Calculated properties

According to r²SCAN, SnHgAg2S2Se2 (Fmm2) has a unit cell volume (32 atoms) of 844.8 Å³. According to PET-OMat-S (machine-learned potential), ordered V6WSi0.5Ge0.5 (Fm-3) has a unit cell volume of 883.4 Å³ and a number of atoms in the cell of 64. At the r²SCAN level, AuBa2 (Pbca) shows a unit cell volume (Z = 8) of 1064 Å³. At the PBEsol level, Pt7Si4 (Imm2) shows a unit cell volume of 318.3 Å³ and a number of formula units Z of 2. According to r²SCAN, TiZrSb (I4/mmm) has a unit cell volume of 247.2 Å³ and a number of formula units Z of 4. According to r²SCAN, Pd3Co3Fe2 (P3m1) has a cell volume V of 103.8 Å³ and a number of atoms in the cell of 8. According to r2SCAN+rVV10, Ga4La3K (Pmmn) has a cell volume V of 498.9 Å³ and a number of formula units Z of 2. According to r²SCAN, CdPd2Sr2 (Immm) has a volume of the conventional unit cell (Z = 2) of 254.6 Å³. According to PET-OMat-S (machine-learned potential), ZnCu2Au (I-4m2) has a cell volume V (8 atoms) of 111.8 Å³. According to r²SCAN, MnAgAuZn (F-43m) has a volume of the unit cell (Z = 4) of 255.2 Å³. According to HSE06, Ga4Zn3Ge3N10 (P21) has a cell volume V (40 atoms) of 454.0 Å³ and a volume per atom of 11.35 Å³. At the r²SCAN level, Ti4SiBi2 (I4/mcm) shows a unit cell volume of 546.3 Å³ and a number of atoms in the cell of 28. At the r²SCAN level, Cd4Cu4AsP3 (P-43m) shows a conventional cell volume of 219.2 Å³, a number of formula units Z of 1 and a volume per atom of 18.27 Å³. At the PET-OMat-S+D3(BJ) (machine-learned potential) level, ruthenium disulfide (RuS2) (Pnnm) shows a unit cell volume (Z = 2) of 90.14 Å³. At the SevenNet-0 (machine-learned potential) level, YBa4AsO8 (Cmmm) shows a unit cell volume (28 atoms) of 470.6 Å³. According to r²SCAN, Ga2AgInS4 (I4/m) has a volume of the conventional unit cell (16 atoms) of 355.5 Å³.